Computed values

Task: estimate the r2SCAN result for AgAlS2 (space group R-3m).
Answer: nearest neighbours (Ag–S) 2.36 Å and nearest neighbours (Al–S) 2.41 Å